First-principles data

chalcopyrite In<sub>0.5</sub>Al<sub>0.5</sub>As by r2SCANh, of the electrons alone, at long wavelengths → Δn 0.032, optical refractive index 3.046
NaAu intermetallic (Fm-3m) by r2SCANh, of the electrons alone, at long wavelengths → Δn 0.000, optical refractive index 2.752
Mg3Ge9B36C (R3m) by r2SCAN, of the electrons alone, at long wavelengths → Δn 0.061, optical refractive index 3.021